First-principles data

At the r2SCAN+rVV10 level, NbI2Cl (C2/m) shows a unit cell volume (16 atoms) of 495.5 Å³ and a volume per atom of 30.97 Å³. According to r2SCAN+rVV10, monoclinic CuCs2HS2 (P2_1/m, No. 11) has a unit cell volume (12 atoms) of 372.7 Å³. According to r²SCAN, YZrB4 (P6/mmm) has a unit cell volume of 66.84 Å³ and a number of formula units Z of 1. At the PET-OMat-S (machine-learned potential) level, rhombohedral PbGe4S2Se3 (R3m, No. 160) shows a unit cell volume (hexagonal axes, 30 atoms) of 718.8 Å³. According to PET-OMat-S (machine-learned potential), ScAuGe (P4222) has a unit cell volume of 263.4 Å³ and a number of atoms in the cell of 12. According to r2SCAN+SOC, In5P2AsSb2 (I-4m2) has a unit cell volume of 597.0 Å³ and a number of atoms in the cell of 20. According to r2SCAN+rVV10, tetragonal CdCs2H4 (I-4m2, No. 119) has a unit cell volume of 342.2 Å³ and a number of atoms in the cell of 14. At the PBEsol level, monoclinic SnThTe3 (P2_1/m, No. 11) shows a unit cell volume (Z = 2) of 325.6 Å³. According to PBEsol, monoclinic Au4Y3LaGe4 (C2/m, No. 12) has a unit cell volume of 511.0 Å³ and a number of formula units Z of 2. According to PET-OMat-S (machine-learned potential), tetragonal AlHfN (P4/nmm, No. 129) has a unit cell volume (Z = 2) of 78.51 Å³. According to rev-vdW-DF2, monoclinic TiZrHfS3Se3 (Cm, No. 8) has a unit cell volume (Z = 2) of 404.5 Å³. At the PET-OMat-S (machine-learned potential) level, rhombohedral Sn2Co3Nb2 (R3m, No. 160) shows a unit cell volume (hexagonal axes, 21 atoms) of 338.2 Å³. At the MS-PBEl level, orthorhombic SnGe3O8 (Immm, No. 71) shows a unit cell volume of 247.3 Å³ and a number of formula units Z of 2. At the r²SCAN level, rhombohedral Hf2Y3N5 (R-3m, No. 166) shows a unit cell volume (hexagonal axes) of 396.0 Å³, a number of formula units Z of 3 and a volume per atom of 13.20 Å³. At the MACE-MPA-0 (machine-learned potential) level, η2-CuAl shows a unit cell volume (20 atoms) of 280.7 Å³. According to PBEsol, trigonal Al2Pd4Mg3 (P-3m1, No. 164) has a unit cell volume of 137.5 Å³, a number of formula units Z of 1 and a volume per atom of 15.28 Å³. According to r²SCAN, tetragonal Zr2Hf4SiN8 (I4/mmm, No. 139) has a unit cell volume of 355.8 Å³ and a number of formula units Z of 2. According to PET-MAD-S 1.6+D3(BJ) (machine-learned potential), HgZnSeTe (R3m) has a unit cell volume (hexagonal axes) of 340.2 Å³, a number of atoms in the cell of 12 and a volume per atom of 28.35 Å³. At the SevenNet-0 (machine-learned potential) level, Li3Al2Sb2 (C2/m) (remark: doubtful: it relaxed to a cell whose proportions differ from the given one's by over 8%) shows a unit cell volume (14 atoms) of 309.2 Å³. According to PBEsol, rhombohedral AlSc2GaO6 (R3, No. 146) has a unit cell volume (hexagonal axes) of 306.1 Å³ and a number of formula units Z of 3. According to r²SCAN, trigonal Sc2NH (P3m1, No. 156) has a unit cell volume (4 atoms) of 48.56 Å³ and a volume per atom of 12.14 Å³. According to optB88-vdW, tetragonal rutile SnO2 has a unit cell volume of 74.87 Å³ and a number of formula units Z of 2. At the MACE-MPA-0 (machine-learned potential) level, trigonal Zr2HfBa3O9 (P-3m1, No. 164) shows a unit cell volume (15 atoms) of 228.5 Å³ and a volume per atom of 15.24 Å³. At the r²SCAN level, KCa3OsO6 (R-3c) shows a unit cell volume (hexagonal axes, 66 atoms) of 879.1 Å³.